Computed values

crystal; method; remark; calculated optical band gap (Tauc) [eV]; real part of the refractive index at 633 nm
non-crystalline SiZrON (27.5 at.% Si, 7.8 at.% Zr, 53.1 at.% O and 11.7 at.% N); r2SCAN with HSE06's shift; a learned potential made the glass; 4.448; 1.704
amorphous Si77B23 oxynitride with 50% N; r2SCAN with HSE06's shift; a learned potential made the glass; 5.029; 1.736
non-crystalline aluminum boron silicon oxide (B/(Al+B+Si) = 0.33, Si/(Al+B+Si) = 0.11); r2SCAN with HSE06's shift; a learned potential made the glass; 6.447; 1.591
non-crystalline aluminum tantalum zirconium oxide (Ta/(Al+Ta+Zr) = 0.4, Zr/(Al+Ta+Zr) = 0.16); r2SCAN with HSE06's shift; a learned potential made the glass; 4.874; 1.965
non-crystalline zinc germanium tungsten indium oxide (Ge/(Zn+Ge+W+In) = 0.3, W/(Zn+Ge+W+In) = 0.2, In/(Zn+Ge+W+In) = 0.08); r2SCAN with HSE06's shift; a learned potential made the glass; 4.07; 1.907
non-crystalline silicon calcium oxide (Ca/(Si+Ca) = 0.33); r2SCAN with HSE06's shift; a learned potential made the glass; 6.443; 1.582
non-crystalline aluminum silicon strontium oxide (Si/(Al+Si+Sr) = 0.22, Sr/(Al+Si+Sr) = 0.2); r2SCAN with HSE06's shift; a learned potential made the glass; 5.764; 1.603
non-crystalline hafnium tantalum lanthanum scandium oxide (Ta/(Hf+Ta+La+Sc) = 0.16, La/(Hf+Ta+La+Sc) = 0.14, Sc/(Hf+Ta+La+Sc) = 0.07); r2SCAN with HSE06's shift; a learned potential made the glass; 5.037; 2.101